DFT results

monoclinic C₂₂H₃₄Cu₂I₂O₄S₄ (C2/m) by r2SCAN+rVV10 → EFG V_zz (I) 33.9 ×10²¹ V/m², η of the EFG at I 0.47, I quadrupolar coupling magnitude 564 MHz, highest I NQR frequency 163 MHz
Ti2RuAl3 (P63/mmc) by r²SCAN → Ti 3d contribution to N(E_F) in states per eV per Ti atom 1.14, Ru 4d contribution to N(E_F) in states per eV per Ru atom 0.74, Al 3p contribution to N(E_F) in states per eV per Al atom 0.15